Simulation summary

Compound  Symmetry  Theory  Energy above hull [meV/atom]  Cohesive energy [eV/atom]  States at Fermi level [per eV per atom]  Unenhanced Sommerfeld coefficient [mJ/(mol K²)]  Density [g/cm³]  Formation energy with spin-orbit coupling [eV/atom]
Cs2HgGaI3  Immm  r2SCAN+rVV10  73  2.48  0.016  0.28  4.96  -1.087